Calculated properties

(110) orthorhombic Ni2B surface in Cmce, no spin; DFT-r2SCAN; γ_surf 2.43 J m-2
(331) α-CaF2 surface; r²SCAN+rVV10; γ_surf 0.77 J m-2; vs measured: CaF2 (Fm-3m): surface energy 0.45 J/m² (298 K)